DFT results

Ba2SnSe3F2 (space group Pnma), temperature: 300, mass of: Ba, mass: 300.0 by Boltzmann equation in r²SCAN, with Ba's mass set to 300 => share of the lattice thermal conductivity that is tunnelling between modes at 300 K by the Boltzmann equation in r2SCAN, with one element's mass changed 10.83 %, share of the heat-carrying phonons' scattering that is by four-phonon collisions at 300 K by the Boltzmann equation in r2SCAN, with one element's mass changed 6.5 %, free path beyond which half of the heat is carried at 300 K by the Boltzmann equation in r2SCAN, with one element's mass changed 20.7 nm, lattice thermal conductivity along a at 300 K by the Boltzmann equation in r2SCAN, with one element's mass changed 1.57 W/(m K), lattice thermal conductivity along b at 300 K by the Boltzmann equation in r2SCAN, with one element's mass changed 1.21 W/(m K), lattice thermal conductivity along c at 300 K by the Boltzmann equation in r2SCAN, with one element's mass changed 1.19 W/(m K)
Al3 La1 O6 (space group C2/m, No. 12), temperature: 300, mass of: Al, mass: 58.9 by Boltzmann equation in r²SCAN, with Al's mass set to 58.9 => share of the lattice thermal conductivity that is tunnelling between modes at 300 K by the Boltzmann equation in r2SCAN, with one element's mass changed 2.94 %, share of the heat-carrying phonons' scattering that is by four-phonon collisions at 300 K by the Boltzmann equation in r2SCAN, with one element's mass changed 3.3 %, free path beyond which half of the heat is carried at 300 K by the Boltzmann equation in r2SCAN, with one element's mass changed 22.9 nm, lattice thermal conductivity along a at 300 K by the Boltzmann equation in r2SCAN, with one element's mass changed 14.43 W/(m K), lattice thermal conductivity along b at 300 K by the Boltzmann equation in r2SCAN, with one element's mass changed 12.78 W/(m K), lattice thermal conductivity along c at 300 K by the Boltzmann equation in r2SCAN, with one element's mass changed 11.38 W/(m K)